First-principles data

Task: estimate the r2SCAN meta-GGA result for As1 Cu1 Pd1 Sb1 Sr1 (P4/nmm).
Answer: calculated bandgap 0.00 eV

Q: What does HSE06 hybrid DFT give for O11 Sb2 Sr6 (P1)?
A: The calculated bandgap is 4.31 eV.

Q: What does HSE06 hybrid DFT give for fluoride garnet Na1.5Li1.5InF6?
A: The calculated bandgap is 7.66 eV.

Task: estimate the HSE06 hybrid DFT result for Co2 O6 Pa1 Tl3 (C2/m).
Answer: calculated bandgap 1.08 eV